With r2SCAN meta-GGA, we obtain for Au3Sn2Si3P6 (space group I-43m) a formation energy per atom of -0.17 eV/atom.